Simulation summary

* V₂O₅ [P2₁2₁2₁, No. 19], element: O, face: (0 1 0): r2SCAN+U formation energy of a surface O vacancy 0.50 eV